Computed values

Formula; Space group; Functional; Valence-band separation Ev1 − Ev2 [eV]
TlTaV2O8; No. 62; r2SCAN; 0.00
TlCu2NbS4; No. 40; r2SCAN; 0.02
Cu4In3AlSe8; No. 1; r2SCAN; 0.00
holmium gallium garnet (Ho3Ga5O12); -; r2SCAN; 0.00